Calculated properties

Formula & Functional & C$_{46}$ [GPa] \\
\hline
monoclinic lanthanum niobate & DFT-r2SCAN & 8.8 \\